Simulation summary

r²SCAN gives SrScPt2Zn2 (P-3m1) a Pt–Zn nearest-neighbor distance of 2.53 Å, a Sc–Pt nearest-neighbor distance of 2.88 Å and a Sr–Zn nearest-neighbor distance of 3.40 Å. HSE06 with spin–orbit coupling gives holes in Sr3BiN (Pm-3m) a maximum power factor divided by relaxation time at room temperature of 3.0 ×10¹⁰ W/(m K² s), a maximum power factor divided by relaxation time at 600 K of 7.5 ×10¹⁰ W/(m K² s) and a maximum power factor divided by relaxation time at 900 K of 14 ×10¹⁰ W/(m K² s).